FeSi-type AlPt, substitutional Au on the Pt site (AuPt), substitution level 1/32 / r2SCAN+SOC / density of states within about 0.4 eV of the Fermi level: 0.152 states/eV per atom
Br₂Cl₂Cs₂Sn (I4/mmm) / r2SCAN + SOC / valence spin splitting: 0.00 meV / valence spin splitting coefficient α: 0.00 eV Å / conduction spin splitting: 0.00 meV / conduction spin splitting coefficient α: 0.00 eV Å
MgZnTe2 (P3m1) / hybrid DFT (HSE06) / calculated least direct gap: 2.29 eV / calculated band gap with spin-orbit coupling: 1.99 eV
La₃NSe₃ (C2/m) / r2SCAN+rVV10 shifted to the HSE06 gap / calculated onset above band gap: 0.28 eV / onset of direct absorption at 10 per μm: 3.35 eV / direct absorption at 589 nm: 0.00 per μm / efficiency of an ideal solar cell 0.5 μm thick by direct absorption: 11.2 %
Cd₃O₉Ru₂ (P1̄) / DFT (r2SCAN) / largest atomic moment: 0.79 μB / magnetisation: 0.00 T / lead of parallel spins over the best other order: -53 meV per magnetic atom
Sc4Hf2Sn3N3 (C2/c) / DFT (r2SCAN) / plasma frequency: 3.98 eV / rms Fermi velocity: 5.55 ×10⁵ m/s / resistivity times mean free path: 18.9 ×10⁻¹⁶ Ω m² / lowest plasma frequency: 2.50 eV / highest plasma frequency: 4.55 eV / resistivity times mean free path along best axis: 15.4 ×10⁻¹⁶ Ω m²
Br₄ClMnTl₂ (P4/mmm) / r2SCAN+U+rVV10 / calculated whole band gap of the insulating spin: 3.25 eV
PrS₆Sb₃ (P2₁/m) / r2SCAN+rVV10 (remark: 4f moments left out) / net magnetic moment: 0.00 μB per atom